Simulation summary

Ag₅SiS₄ (Pmmn, orthorhombic) by r2SCAN meta-GGA -> ε_2^inter(3 eV) 3.7, ε_2^inter(5 eV) 6.7
AlCoPt₂ (I4/mmm, tetragonal) by r²SCAN + spin-orbit coupling -> orbital magnetic moment of cobalt with spins along c 0.094 Bohr magnetons, Pt orbital magnetic moment (spin quantization axis along a) 0.020 Bohr magnetons
P63/mmc Zr(10-10) on Fm-3m CaO(100) by r²SCAN+rVV10 with HSE06 band edges (remark: this method failed a lab check: a barrier's change between two metals on one substrate) -> barrier height Φ_Bn 0.925 eV, barrier height Φ_Bp 4.39 eV
F4̄3m CuBr(110) on a P4̄m2 InGaAs₂(112) [zincblende (110)] substrate by r²SCAN+rVV10 (remark: not checked against measurements) -> VBO (film − the substrate) 0.21 eV, CBO (film − the substrate) 0.85 eV